Calculated properties

formula & space group & theory & result \\
\hline
AlY$_{3}$N$_{4}$ & No. 6 & r2SCAN+D3(BJ) & cell volume 124.0 Å³; number of formula units Z 1 \\
Mn$_{5}$Si$_{3}$ & No. 193 & PET-OMat-S (machine-learned potential) & unit cell volume (Z = 2) 187.4 Å³ \\
Pd$_{2}$V & No. 12 & SevenNet-0 (machine-learned potential) & cell volume 87.37 Å³; number of atoms in the cell 6 \\
NiAgIn4 & P4/mmm & GGA-PBEsol & volume of the conventional unit cell (6 atoms) 126.9 Å³ \\
ZnInGe & P4/nmm & HSE & volume of the unit cell 124.3 Å³; number of atoms in the cell 6; volume per atom 20.72 Å³ \\
Sn$_{4}$Cu$_{2}$Pd & No. 166 & PET-OMat-S (machine-learned potential) & unit cell volume (hexagonal axes, 21 atoms) 441.5 Å³ \\
Pb2S3 & R-3m & rev-vdW-DF2 & unit cell volume (hexagonal axes) 376.5 Å³; number of formula units Z 3; volume per atom 25.10 Å³ \\
YAgSn & P63mc & r²SCAN & volume of the unit cell 142.7 Å³; number of atoms in the cell 6 \\
Sn$_{5}$Se$_{4}$Te & No. 139 & r²SCAN & unit-cell volume 566.4 Å³; number of formula units Z 2 \\
PtK$_{4}$S$_{2}$ & No. 166 & HSE & unit cell volume (hexagonal axes, 21 atoms) 644.5 Å³; volume per atom 30.69 Å³ \\
FeLi$_{2}$Cs$_{2}$O$_{4}$ & No. 2 & r2SCAN+U & cell volume V 297.5 Å³; number of atoms in the cell 18 \\
Cs$_{2}$CAs$_{2}$ & No. 12 & r²SCAN & unit-cell volume (Z = 2) 405.9 Å³ \\